{"formula": "GdScCu4", "sg": "Pmna", "case": "2 + 2 superlattice", "xc": "DFT-PBEsol", "mean bond length at the Sc site for 16-fold coordination [Å]": 3.041}